compound; symmetry; theory; result
anti-NiAs-type rhodium monoboride; -; DFT-r2SCAN; "interband ε2 (0.5 eV) 0.00; interband ε2 (0.75 eV) 0.56; interband ε2 (1 eV) 11; interband ε2 (1.25 eV) 18; interband ε2 (1.5 eV) 16; interband ε2 (2 eV) 12"
LaPd₄GaAl₂; R3̄m; DFT-r2SCAN; "interband ε2 (3 eV) 6.5; interband ε2 (5 eV) 6.6"
NiGeSe; P2₁/c; DFT-r2SCAN; "interband ε2 (0.5 eV) 17; interband ε2 (0.75 eV) 21; interband ε2 (1 eV) 17; interband ε2 (1.25 eV) 18; interband ε2 (1.5 eV) 25; interband ε2 (2 eV) 28"
WFeNi₂; I4̄m2; DFT-r2SCAN; "interband ε2 (0.5 eV) 49; interband ε2 (0.75 eV) 39; interband ε2 (1 eV) 35; interband ε2 (1.25 eV) 33; interband ε2 (1.5 eV) 31; interband ε2 (2 eV) 30"
HfGa₃; I4/mmm; DFT-r2SCAN; "interband ε2 (3 eV) 25; interband ε2 (5 eV) 11"
Zn3Sn; P-1; DFT-r2SCAN; "interband ε2 (0.5 eV) 117; interband ε2 (0.75 eV) 89; interband ε2 (1 eV) 74; interband ε2 (1.25 eV) 60; interband ε2 (1.5 eV) 51; interband ε2 (2 eV) 34"
ZrTi₂NbN₄; P2/m; DFT-r2SCAN; "interband ε2 (0.5 eV) 141; interband ε2 (0.75 eV) 40; interband ε2 (1 eV) 17; interband ε2 (1.25 eV) 9.8; interband ε2 (1.5 eV) 6.5; interband ε2 (2 eV) 3.3"
LaCo₂PN; Cmcm; DFT-r2SCAN; "interband ε2 (3 eV) 9.7; interband ε2 (5 eV) 7.2"
SrScPd; P4/nmm; DFT-r2SCAN; "interband ε2 (3 eV) 6.0; interband ε2 (5 eV) 6.0"
Mg₄Zn₃In; P4/mmm; DFT-r2SCAN; "interband ε2 (3 eV) 7.9; interband ε2 (5 eV) 1.2"
C10H8BrS8; C2/c; r²SCAN+rVV10; "interband ε2 (0.5 eV) 0.69; interband ε2 (0.75 eV) 2.6; interband ε2 (1 eV) 3.9; interband ε2 (1.25 eV) 1.7; interband ε2 (1.5 eV) 0.82; interband ε2 (2 eV) 0.54"
BiInTaO6; P42nm; DFT-r2SCAN; "interband ε2 (0.5 eV) 5.8; interband ε2 (0.75 eV) 0.21; interband ε2 (1 eV) 0.00; interband ε2 (1.25 eV) 0.07; interband ε2 (1.5 eV) 0.37; interband ε2 (2 eV) 3.1"